Simulation summary

## rhombohedral Ca3SiO5 [R3m, no. 160]
r²SCAN results
electron Frohlich coupling: 2.32
electron polaron binding: 156 meV
electron polaron mass: 0.77 m_e
hole Frohlich coupling: 7.19
mean longitudinal polar phonon: 65 meV

## As3 Ge1 Si2 [C2/m, no. 12]
r2SCAN+rVV10 and r2SCAN results
electron Frohlich coupling: 0.071
electron polaron binding: 2.4 meV
electron polaron mass: 0.36 m_e
hole Frohlich coupling: 0.105
hole polaron binding: 3.5 meV
hole polaron mass: 0.60 m_e

## O6 Sb1 Ti1 Y1 [P312, no. 149]
r²SCAN results
electron Frohlich coupling: 2.91
electron polaron binding: 217 meV
electron polaron mass: 2.2 m_e
hole Frohlich coupling: 5.89
mean longitudinal polar phonon: 73 meV

## Mg4 O9 V2 [P-3c1, no. 165]
r²SCAN results
electron Frohlich coupling: 5.12
mean longitudinal polar phonon: 84 meV

## B21 H18 K1 [C2, no. 5]
r²SCAN results
electron Frohlich coupling: 8.40
mean longitudinal polar phonon: 14 meV

## F6 Mg1 Sn1 Zn1 [P312, no. 149]
r²SCAN results
electron Frohlich coupling: 4.62
electron polaron binding: 220 meV
electron polaron mass: 2.0 m_e
hole Frohlich coupling: 6.47
mean longitudinal polar phonon: 44 meV

## Au1 Cl1 O1 [R-3, no. 148]
r²SCAN results
electron Frohlich coupling: 0.484
electron polaron binding: 20 meV
electron polaron mass: 1.2 m_e
mean longitudinal polar phonon: 42 meV

## Cd1 Mg1 Te4 Zn2 [I-42m, no. 121]
r2SCAN+rVV10 and r2SCAN results
electron Frohlich coupling: 0.349
electron polaron binding: 8.8 meV
electron polaron mass: 0.14 m_e
hole Frohlich coupling: 0.687
hole polaron binding: 17 meV